Compound; Symmetry; Method; Net magnetic moment [μB/formula unit]
Ca2PbCl6; P-62m; r²SCAN+rVV10; 0.00
Sc4CS; C2/m; r2SCAN meta-GGA; 0.00
KLi2ReBr8; P-1; r²SCAN+rVV10; 0.00
Ti4N5; I4/m; r2SCAN meta-GGA; 0.00